Computed values

* Zr3Ti5Cd4Au4 (Pm): r2SCAN unit cell volume 303.1 Å³, number of formula units Z 1